When monoclinic GaInS2Se (Cm) (biaxial ε_∥ = +1.5%, (001) plane) is calculated with r2SCAN meta-GGA, the softest optical mode frequency at q = 0 (negative if unstable) is 37.67 1/cm.
We ran PET-OMat-S (machine-learned potential) on Ni2CuIn (P4/mmm) and found that its softest optical mode frequency at q = 0 (negative if unstable) is 113.8 1/cm.
When Hf2TiRh3 (P4/mmm) is calculated with PET-OMat-S (machine-learned potential), the softest optical mode frequency at q = 0 (negative if unstable) is 60.83 1/cm.
We ran DFT (PBEsol) on rhombohedral SrBaAsI (R3m) (biaxial ε_∥ = -1.6%, (11-20) plane) and found that its softest optical mode frequency at q = 0 (negative if unstable) is 59.96 1/cm.